Computed values

[r²SCAN+rVV10] ScHf2Ge4VSe12 (Pm): unit cell volume (Z = 1) = 500.6 Å³, volume per atom = 25.03 Å³